Calculated properties

formula & space group & functional & interband contribution to ε2 at 3 eV & interband contribution to ε2 at 5 eV \\
\hline
orthorhombic Mo3Ni & Cmmm & r2SCAN & 27 & 15 \\